Simulation summary

PBEsol predicts that RhNi3Cu4 (I4/mmm) (at 20 GPa) has a magnetic moment of 0.12 μB per atom.
r²SCAN with HSE06 band edges gives magnesium on the indium site in Cu₃In₂GaSe₆ (No. 5) (2a site, fractional coordinates 0, 0.5, 0, growth limit where the defect forms most readily) a formation energy for EF in the middle of the band gap of 0.24 eV.
HSE06 predicts that NaTaSiO₅ (No. 15) has a computed direct band gap of 5.52 eV, a computed E_gap with SO coupling of 5.44 eV and a computed smallest direct gap including spin–orbit coupling (SOC) of 5.47 eV.
r2SCAN predicts that Sr₂Cu₂Ga₃ (No. 12) has a bulk resistivity times mean free path along the axis where the product is largest of 61.9 ×10⁻¹⁶ Ω m².
r²SCAN+U shifted to the HSE06 gap gives Ba4Mn3O7(BO3) (Amm2) a refractive index in the long-wavelength limit of 2.07, a high-frequency dielectric constant of 4.27, an optical constant n at 589 nm of 2.16, a birefringence Δn at long wavelengths of 0.053, a refractive-index anisotropy at 589 nm of 0.055 and a photon energy at which the direct absorption coefficient reaches 1 μm⁻¹ of 2.89 eV.
r2SCAN predicts that Fe₂CoB₂ (No. 127) has a 400–700 nm absorption cross section per volume of a sphere in water in the small-particle limit of 14 μm²/μm³ and a 700–1350 nm absorption cross section per volume of a sphere in water in the small-particle limit of 5.5 μm²/μm³.
r2SCAN gives LaMoB₃ (No. 11) a ⟨q_Bader⟩(La) of 1.13 e, a ⟨q_Bader⟩(Mo) of 0.78 e and a ⟨q_Bader⟩(B) of -0.64 e.
r²SCAN+U predicts that Sr₃Fe₂O₄Cl₂ (No. 139) (at a temperature of 300 K) has a 50% thermal conductivity accumulation frequency at 100 nm grain size of 101 1/cm and a 90% thermal conductivity accumulation frequency at 100 nm grain size of 316 1/cm.
HSE06 predicts that ferroelectric lithium metatantalate has a computed VBM–CBM gap of 5.44 eV. In the lab, LiTaO3 (R3c) shows a band gap of 4.8 eV.
r2SCAN predicts that NiCuSi (No. 11) has an imaginary part of the dielectric constant due to interband transitions at 0.5 eV of 49, an imaginary part of the dielectric constant due to interband transitions at 0.75 eV of 36, an imaginary part of the dielectric constant due to interband transitions at 1 eV of 34, an imaginary part of the dielectric constant due to interband transitions at 1.25 eV of 37, an imaginary part of the dielectric constant due to interband transitions at 1.5 eV of 27 and an imaginary part of the dielectric constant due to interband transitions at 2 eV of 14.
r²SCAN+rVV10 gives Bi₂OS₂ (001) (P4/nmm) covered by PbTiO₃ (100) (P4mm) a work of interfacial separation of 1.21 J/m^2, a shortest film–substrate distance of 2.61 Å and an interface dipole Δ of -0.19 eV.
B3LYP predicts that 7M-calcium pyrotantalate has a computed VBM–CBM gap of 5.15 eV.
r²SCAN+U gives the (01-12) surface of TbFe3(BO3)4 (R32) (ending in O over TbBO (out of TbFeB2O2) and O and, on the other side, ending in O over FeBO (out of TbFeB2O2), O and O) an average surface energy of 1.05 J/m^2, an E − E_VBM of occupied surface states of 0.59 eV, a depth of empty surface states below the conduction band minimum of 0.52 eV and an average isotropic surface stress (positive = tensile) of 0.9 N/m.
HSE06+BSE gives CsBrF₂ (No. 58) a binding energy E_bind of the lowest momentum-direct exciton of 3.850 eV and an energy of the lowest optically active exciton of 4.259 eV.
r2SCAN predicts that tritin tetraoxide (No. 55) has a strongest infrared line wavenumber of 352 1/cm, an integrated molar absorption coefficient of the strongest IR band of 1853 km/mol, a total intensity of the IR-active modes of 5368 km/mol and a highest polar longitudinal optical phonon frequency of 611 1/cm.
r²SCAN+rVV10 predicts that C₅H₆N₂O₅ (No. 2) has a hole mass 18° off [111̄] of 1.8 m_e, a hole mass 8° off [101] of 2.5 m_e and a hole mass 10° off [11̄0] of 4.3 m_e.